Computed values

Formula	Symmetry	System	Functional	Longest distance from H to its first shell of neighbours [Å]	Change in volume [%]
C10H12N2	Cc	at 1.5 GPa	r2SCAN+D3(BJ)	1.096	-6.866